Simulation summary

Compound  Space group  Case  Theory  Result
Pb5ZnS5Te  Cm  -  r²SCAN  orientationally averaged effective hole mass (harmonic average) 0.349 m0
fluorite calcium fluoride  -  +1.5% biaxial strain in the (110) plane  LDA  orientationally averaged effective hole mass (harmonic average) 1.833 m0; E_strain 2.918 meV/atom; mean in-plane stress σ_∥ (positive = tensile) 2.379 GPa